First-principles data

crystal  space group  method  remark  result
Ta-Rh-Ir compound Ta₄Rh₅Ir₄  I4/m  r²SCAN  -  electronic density of states N(EF) with SO coupling 0.63 per eV per atom; cohesive energy per atom with spin-orbit coupling (SOC) 6.90 eV atom⁻¹
inverse spinel magnesium indium oxide  Imma  derived from AMSET without the carriers' screening of phonons (r2SCAN's bands fitted to HSE06's, with spin-orbit coupling), and from the phonons' Boltzmann equation (r2SCAN)  -  figure of merit zT at 900 K and optimal electron doping, with κl scaled from its 300 K value 0.0376
Ta₂V₂CN₃  Pmm2  PBEsol  without LO-TO splitting  highest-frequency Γ mode without LO–TO splitting 661 cm^-1
V4AuGeC2  P-6m2  r²SCAN  -  lightness in the CIE L*a*b* color space 79; redness (a*) 3; CIE b* 3; CIELAB chroma C* 4